Simulation summary

We ran DD-r2SCANH with spin-orbit coupling on Rb$_{2}$CuTaS$_{4}$ (Fddd, no. 70) and found that its energy by which the lowest direct gap exceeds the band gap with the DD-r2SCANH functional is 0.18 eV.

When reidite (ZrSiO$_{4}$) (I4$_{1}$/a, no. 88) is calculated with DD-r2SCANH with spin-orbit coupling, the energy by which the lowest direct gap exceeds the band gap with the DD-r2SCANH functional is 0.10 eV.

We ran DD-r2SCANH with spin-orbit coupling on NaBiTi$_{2}$O$_{6}$ (R3, no. 146) and found that its energy by which the lowest direct gap exceeds the band gap with the DD-r2SCANH functional is 0.07 eV.

We ran DD-r2SCANH on K2NiCl6 (Fm-3m) and found that its energy by which the lowest direct gap exceeds the band gap with the DD-r2SCANH functional is 0.03 eV.

When Ge$_{3}$SeS$_{5}$ (Cc, no. 9) is calculated with DD-r2SCANH with spin-orbit coupling, the energy by which the lowest direct gap exceeds the band gap with the DD-r2SCANH functional is 0.00 eV.

We ran DD-r2SCANH with spin-orbit coupling on Rb$_{2}$CO$_{3}$ (P2$_{1}$/c, no. 14) and found that its energy by which the lowest direct gap exceeds the band gap with the DD-r2SCANH functional is 0.02 eV.

When LiBi(CO$_{3}$)$_{2}$ (Pmc2$_{1}$, no. 26) is calculated with DD-r2SCANH with spin-orbit coupling, the energy by which the lowest direct gap exceeds the band gap with the DD-r2SCANH functional is 0.14 eV.

We ran DD-r2SCANH with spin-orbit coupling on SrGa$_{2}$Se$_{4}$ (I422, no. 97) and found that its energy by which the lowest direct gap exceeds the band gap with the DD-r2SCANH functional is 0.30 eV.

We ran DD-r2SCANH on Ca$_{2}$TiO$_{4}$ (Pmc2$_{1}$, no. 26) and found that its energy by which the lowest direct gap exceeds the band gap with the DD-r2SCANH functional is 0.00 eV.

We ran DD-r2SCANH with spin-orbit coupling on CsSb$_{2}$F$_{7}$ (C2, no. 5) and found that its energy by which the lowest direct gap exceeds the band gap with the DD-r2SCANH functional is 0.36 eV.

When BiTiSbO$_{6}$ (P312, no. 149) is calculated with DD-r2SCANH with spin-orbit coupling, the energy by which the lowest direct gap exceeds the band gap with the DD-r2SCANH functional is 0.00 eV.

We ran DD-r2SCANH on zabuyelite (Li$_{2}$CO$_{3}$) and found that its energy by which the lowest direct gap exceeds the band gap with the DD-r2SCANH functional is 0.11 eV.

We ran DD-r2SCANH with spin-orbit coupling on YAgS$_{2}$ (P-3m1, no. 164) and found that its energy by which the lowest direct gap exceeds the band gap with the DD-r2SCANH functional is 0.22 eV.

We ran DD-r2SCANH with spin-orbit coupling on Sr3Nb6Si4O26 (P31m) and found that its energy by which the lowest direct gap exceeds the band gap with the DD-r2SCANH functional is 0.00 eV.

When LiBiO2 (Pccm) is calculated with DD-r2SCANH with spin-orbit coupling, the energy by which the lowest direct gap exceeds the band gap with the DD-r2SCANH functional is 0.09 eV.

We ran DD-r2SCANH on MgSiO2(OH)2 (P21/c) and found that its energy by which the lowest direct gap exceeds the band gap with the DD-r2SCANH functional is 0.00 eV.

When TlAlSi$_{2}$Te$_{6}$ (P1, no. 1) is calculated with DD-r2SCANH with spin-orbit coupling, the energy by which the lowest direct gap exceeds the band gap with the DD-r2SCANH functional is 0.30 eV.

When BaSb$_{2}$O$_{6}$ (P6$_{3}$/mcm, no. 193) is calculated with DD-r2SCANH with spin-orbit coupling, the energy by which the lowest direct gap exceeds the band gap with the DD-r2SCANH functional is 0.42 eV.

We ran DD-r2SCANH with spin-orbit coupling on BaTe$_{3}$ (P-42$_{1}$m, no. 113) and found that its energy by which the lowest direct gap exceeds the band gap with the DD-r2SCANH functional is 0.01 eV.

When wurtzite LiCl is calculated with DD-r2SCANH, the energy by which the lowest direct gap exceeds the band gap with the DD-r2SCANH functional is 0.00 eV.

When Na$_{2}$Tl$_{4}$SCl$_{4}$ (P4/mnc, no. 128) is calculated with DD-r2SCANH with spin-orbit coupling, the energy by which the lowest direct gap exceeds the band gap with the DD-r2SCANH functional is 0.00 eV.

When NaCaAs (Pnma, no. 62) is calculated with DD-r2SCANH with spin-orbit coupling, the energy by which the lowest direct gap exceeds the band gap with the DD-r2SCANH functional is 0.00 eV.

When BaSrTiO4 (I4mm) is calculated with DD-r2SCANH with spin-orbit coupling, the energy by which the lowest direct gap exceeds the band gap with the DD-r2SCANH functional is 0.13 eV.

We ran DD-r2SCANH on Li$_{2}$TiF$_{6}$ (P-31m, no. 162) and found that its energy by which the lowest direct gap exceeds the band gap with the DD-r2SCANH functional is 0.10 eV.

When Rb$_{2}$LaClF$_{4}$ (P4/mmm, no. 123) is calculated with DD-r2SCANH with spin-orbit coupling, the energy by which the lowest direct gap exceeds the band gap with the DD-r2SCANH functional is 0.00 eV.

We ran DD-r2SCANH with spin-orbit coupling on CuSCN (P63mc) and found that its energy by which the lowest direct gap exceeds the band gap with the DD-r2SCANH functional is 0.49 eV.

When KBaNbO$_{4}$ (Cmc2$_{1}$, no. 36) is calculated with DD-r2SCANH with spin-orbit coupling, the energy by which the lowest direct gap exceeds the band gap with the DD-r2SCANH functional is 0.00 eV.

When Li$_{2}$MgF$_{4}$ (R3m, no. 160) is calculated with DD-r2SCANH, the energy by which the lowest direct gap exceeds the band gap with the DD-r2SCANH functional is 0.00 eV.

When SbOCl (P2$_{1}$/c, no. 14) is calculated with DD-r2SCANH with spin-orbit coupling, the energy by which the lowest direct gap exceeds the band gap with the DD-r2SCANH functional is 0.00 eV.

We ran DD-r2SCANH with spin-orbit coupling on Ca$_{2}$YNbO$_{6}$ (R3, no. 146) and found that its energy by which the lowest direct gap exceeds the band gap with the DD-r2SCANH functional is 0.07 eV.

We ran DD-r2SCANH with spin-orbit coupling on BiAsO4 (I41/amd) and found that its energy by which the lowest direct gap exceeds the band gap with the DD-r2SCANH functional is 0.05 eV.

We ran DD-r2SCANH with spin-orbit coupling on TlZnCl$_{3}$ (P6$_{3}$/mmc, no. 194) and found that its energy by which the lowest direct gap exceeds the band gap with the DD-r2SCANH functional is 0.00 eV.